DFT results

GGA-PBEsol gives ZnHg3S2Te2 (space group P3m1) a volume of the conventional unit cell of 225.7 Å³, a number of formula units Z of 1 and a volume per atom of 28.21 Å³.